crystal, space group, theory, non-SOC r2SCAN band gap [eV]
CdLiSBr, "P3m1, No. 156", r²SCAN, 2.39
KNbO3, P4mm, r²SCAN, 2.00
GaNa3H6, "Cmc2_1, No. 36", r²SCAN, 2.88
C8H12O2, P21, r²SCAN, 3.40
C12H10N2O5, "P-1, No. 2", r²SCAN, 2.53
C4H6N6O6, P-1, r²SCAN, 2.30
AgRuO4F, C2/m, r²SCAN, 0.14
Au2BaF8, "I422, No. 97", r²SCAN, 2.89
AcIn(PO4)2, P-3, r²SCAN, 5.17
ZnInF5, C2/c, r²SCAN, 3.83
LaPb4Sb3O13, "R3m, No. 160", r²SCAN, 1.96
KZrVO5, C2/c, r²SCAN, 2.81